2H-moly disulfide, Ta<sub>Mo</sub> defect, at the defect's most favorable μ limit by r²SCAN+rVV10 with HSE06 band edges -> formation energy with Fermi level at valence band top (charge 0) 0.20 eV, formation energy with Fermi level at valence band top (charge -1) 0.29 eV
ordered WSe<sub>1.5</sub>S<sub>0.5</sub> (space group P6<sub>3</sub>/mmc) by r²SCAN+rVV10 -> shear modulus 39 GPa, Young's modulus 93 GPa
C<sub>4</sub>H<sub>2</sub>N<sub>10</sub>O<sub>7</sub> (space group Pc), pressurized to 6 GPa by HSE06+D3(BJ) (remark: doubtful) -> mean electron mass 3.61 m_e
DyCe<sub>3</sub>K<sub>4</sub>S<sub>8</sub> (space group R-3m) by r²SCAN+rVV10 -> energy above hull 5 meV/atom, density 3.78 g/cm³, net moment without the 4f moments of Dy 3 μB per formula unit
germanium disulphide (GeS<sub>2</sub>) (space group I-42d), Bi<sub>S</sub> defect, on 1 of 20 sublattice sites by DFT-PBEsol -> substitution energy 1.4 eV
NbAuIn (space group P63/mmc) by HISS -> calculated band gap 0.0 eV
IrNiAcO<sub>6</sub> (space group P312) by r²SCAN+U -> electrons per atom (filled shells, Ni 3d) 8.0, band centre from the valence band top (filled shells, Ni 3d) -3.47 eV, electrons per atom (filled shells, Ac 6d) 0.9, band centre from the valence band top (filled shells, Ac 6d) -3.61 eV, electrons per atom (filled shells, Ac 5f) 0.4, band centre from the valence band top (filled shells, Ac 5f) -2.98 eV
non-crystalline La<sub>2</sub>O<sub>3</sub>–ZrO<sub>2</sub>–Y<sub>2</sub>O<sub>3</sub>–Ta<sub>2</sub>O<sub>5</sub> (23.7 mol% La<sub>2</sub>O<sub>3</sub>, 47.3 mol% ZrO<sub>2</sub>, 15.3 mol% Y<sub>2</sub>O<sub>3</sub>, 13.7 mol% Ta<sub>2</sub>O<sub>5</sub>) by r²SCAN+rVV10 (remark: a learned potential made the glass) -> Cahill-Pohl minimum thermal conductivity at 300 K 0.87 W/(m K), Cahill-Pohl minimum thermal conductivity at high temperature 0.96 W/(m K), longitudinal speed of sound 4.98 km/s, transverse speed of sound 2.59 km/s